First-principles data

A Sn_Bi center (site 1 of 2) in ordered Sc2As0.5Sb0.5Bi in No. 10 (1 in 8) was studied in DFT-LDA, where its mean density of states in a window of roughly ±0.4 eV centred on EF equals 0.299 states/eV per atom.
Within HSE06 hybrid DFT, CSi5 in R32 (+1% biaxial strain in the (0001) plane, other dimensions held) is found to have an average nearest-neighbor distance of 2.039 Å, a shortest C–neighbor distance in the first coordination shell of 1.749 Å and a longest C–neighbour distance in the first coordination sphere of 1.749 Å.
Within r2SCAN meta-GGA, amorphous FeBC (atomic ratio Fe:B:C = 62:31:7) (remark: a learned potential made the glass; this method failed its lab check) is found to have a lattice thermal conductivity κL at 300 K of 0.80 W/(m·K).
Within r2SCAN meta-GGA, SnB12H12 in No. 15 is found to have an effective mass of holes in a direction inclined at 6° to [10−1] of 1.0 m0, a hole mass 28° off the bc-plane normal of 3.5 m0 and a hole effective mass along b of 9.2 m0.
Within r2SCAN meta-GGA, ZrV6Sn4 in No. 166 is found to have a per-atom electron population of the occupied Zr(4d) states of 3.2, a normalized first moment of the occupied Zr 4d projected density of states about EF of -2.24 eV, a per-atom electron population of the occupied V(3d) states of 4.0, a normalized first moment of the occupied V 3d projected density of states about EF of -1.66 eV, a per-atom electron population of the occupied Sn(5s) states of 1.4 and a normalized first moment of the occupied Sn 5s projected density of states about EF of -8.31 eV.
Within r2SCAN meta-GGA, BaAg2InGa in No. 44 is found to have a free-carrier plasma energy without interband screening of 4.33 eV, a minimum unscreened plasma energy over polarizations of 4.07 eV, a lowest bulk plasmon energy of 9.95 eV, a localised surface plasmon Q factor (−ε1/ε2) for 633 nm light of 0.45, a total solar absorptance of an opaque surface of 39 % and a T_lum (film thickness 10 nm) of 26 %.
Within r2SCAN meta-GGA, Cs2Pd3(P2O7)2 in Cmc21 is found to have an E_hull of 0.0 meV atom⁻¹, a cohesive energy (E_coh) of 4.85 eV/atom and a volumetric mass density of 3.94 g/cm³.
Within r2SCAN meta-GGA, PdCuAg2 in No. 216 is found to have a per-atom electron population of the occupied Pd(4d) states of 9.6, a normalized first moment of the occupied Pd 4d projected density of states about EF of -2.43 eV, a per-atom electron population of the occupied Cu(3d) states of 9.8, a normalized first moment of the occupied Cu 3d projected density of states about EF of -2.19 eV, a per-atom electron population of the occupied Ag(4d) states of 9.9 and a normalized first moment of the occupied Ag 4d projected density of states about EF of -4.80 eV.